ZrNb2Te6 in C2/m / r2SCAN+D4 / maximum atomic magnetic moment μ_max 0.42 μB / magnetization 0.00 T / Fermi-level spin polarization magnitude 0.00 % / E(lowest non-FM order) − E(FM) -16 meV per magnetic atom
Hg8Cd15PtSe16S8 in P1 / r2SCAN+rVV10 / maximum atomic magnetic moment μ_max 0.74 μB / magnetization 0.00 T / E(lowest non-FM order) − E(FM) -5 meV per magnetic atom
Al4Ru3O12 in P21/c / r2SCAN / maximum atomic magnetic moment μ_max 0.87 μB / magnetization 0.00 T / Fermi-level spin polarization magnitude 0.00 %
MgCoN in P42/mmc / PBEsol (remark: the magnetic order is undecided) / maximum atomic magnetic moment μ_max 0.25 μB / magnetization 0.00 T / Fermi-level spin polarization magnitude 0.00 % / E(lowest non-FM order) − E(FM) -1 meV per magnetic atom
MnPoO3 in Pbca / r2SCAN+U / maximum atomic magnetic moment μ_max 4.21 μB / magnetization 0.00 T / E(lowest non-FM order) − E(FM) -16 meV per magnetic atom
Pu2Sn in P63/mmc / r2SCAN / maximum atomic magnetic moment μ_max 5.58 μB / magnetization 1.68 T / Fermi-level spin polarization magnitude 99 % / E(lowest non-FM order) − E(FM) 62 meV per magnetic atom
AgNi3O2F6 in P-3m1 / r2SCAN+U / maximum atomic magnetic moment μ_max 1.26 μB / magnetization 0.23 T / Fermi-level spin polarization magnitude 100 % / E(lowest non-FM order) − E(FM) 13 meV per magnetic atom
Fe6Si2N in I4/mmm / r2SCAN / maximum atomic magnetic moment μ_max 2.42 μB / magnetization 0.00 T / Fermi-level spin polarization magnitude 0.00 % / E(lowest non-FM order) − E(FM) -60 meV per magnetic atom